{"formula": "strontium silver phosphide SrAgP", "sg": "I41md", "xc": "r2SCAN + spin-orbit coupling", "valence spin splitting [meV]": 24, "conduction spin splitting [meV]": 5, "conduction spin splitting coefficient α [eV Å]": 0.29}
{"formula": "CsTlAsH", "sg": "P3m1", "xc": "r2SCAN + spin-orbit coupling", "valence spin splitting [meV]": 27, "conduction spin splitting [meV]": 73, "conduction spin splitting coefficient α [eV Å]": 1.2}
{"formula": "barium gold scandium telluride BaAuScTe3", "sg": "P21/m", "xc": "r2SCAN + spin-orbit coupling", "valence spin splitting [meV]": 0.00, "valence spin splitting coefficient α [eV Å]": 0.00, "conduction spin splitting [meV]": 0.00, "conduction spin splitting coefficient α [eV Å]": 0.00}
{"formula": "Bi2CuInSe5", "sg": "Cmc21", "xc": "r2SCAN + spin-orbit coupling", "valence spin splitting [meV]": 0.00, "conduction spin splitting [meV]": 0.00, "conduction spin splitting coefficient α [eV Å]": 0.23}
{"formula": "InBr2Cl", "sg": "Cm", "xc": "r2SCAN + spin-orbit coupling", "valence spin splitting [meV]": 0.00, "conduction spin splitting [meV]": 0.00, "conduction spin splitting coefficient α [eV Å]": 0.13}
{"formula": "C24H46Cl2P2Pt", "sg": "P-1", "xc": "r2SCAN + spin-orbit coupling", "valence spin splitting [meV]": 0.00, "valence spin splitting coefficient α [eV Å]": 0.00, "conduction spin splitting [meV]": 0.00, "conduction spin splitting coefficient α [eV Å]": 0.00}
{"formula": "C14H10O6S", "sg": "P21/m", "xc": "r2SCAN + spin-orbit coupling", "valence spin splitting [meV]": 0.00, "valence spin splitting coefficient α [eV Å]": 0.00, "conduction spin splitting [meV]": 0.00, "conduction spin splitting coefficient α [eV Å]": 0.00}
{"formula": "TlTaSBr4", "sg": "C2", "xc": "r2SCAN + spin-orbit coupling", "valence spin splitting [meV]": 21, "conduction spin splitting [meV]": 0.00, "conduction spin splitting coefficient α [eV Å]": 0.08}
{"formula": "potassium silver zirconium sulfide KAgZrS3", "sg": "P21/m", "xc": "r2SCAN + spin-orbit coupling", "valence spin splitting [meV]": 0.00, "valence spin splitting coefficient α [eV Å]": 0.00, "conduction spin splitting [meV]": 0.00, "conduction spin splitting coefficient α [eV Å]": 0.00}
{"formula": "MgSn2Br6", "sg": "C2/m", "xc": "r2SCAN + spin-orbit coupling", "valence spin splitting [meV]": 0.00, "valence spin splitting coefficient α [eV Å]": 0.00, "conduction spin splitting [meV]": 0.00, "conduction spin splitting coefficient α [eV Å]": 0.00}
{"formula": "C15H15NO3", "sg": "P21", "xc": "r2SCAN + spin-orbit coupling", "valence spin splitting [meV]": 0.00, "conduction spin splitting [meV]": 0.00}
{"formula": "thallium silver zirconium selenide Tl2Ag2ZrSe4", "sg": "C2/m", "xc": "r2SCAN + spin-orbit coupling", "valence spin splitting [meV]": 0.00, "valence spin splitting coefficient α [eV Å]": 0.00, "conduction spin splitting [meV]": 0.00, "conduction spin splitting coefficient α [eV Å]": 0.00}
{"formula": "C10H17N3PbS2", "sg": "P-1", "xc": "r2SCAN + spin-orbit coupling", "valence spin splitting [meV]": 0.00, "valence spin splitting coefficient α [eV Å]": 0.00, "conduction spin splitting [meV]": 0.00, "conduction spin splitting coefficient α [eV Å]": 0.00}
{"formula": "C16H13ClO3", "sg": "P-1", "xc": "r2SCAN + spin-orbit coupling", "valence spin splitting [meV]": 0.00, "valence spin splitting coefficient α [eV Å]": 0.00, "conduction spin splitting [meV]": 0.00, "conduction spin splitting coefficient α [eV Å]": 0.00}
{"formula": "C8H18N3S3V", "sg": "P21", "xc": "r2SCAN + spin-orbit coupling", "valence spin splitting [meV]": 0.00, "conduction spin splitting [meV]": 0.00}
{"formula": "TlCu2Br2Cl", "sg": "Cmcm", "xc": "r2SCAN + spin-orbit coupling", "valence spin splitting [meV]": 0.00, "valence spin splitting coefficient α [eV Å]": 0.00, "conduction spin splitting [meV]": 0.00, "conduction spin splitting coefficient α [eV Å]": 0.00}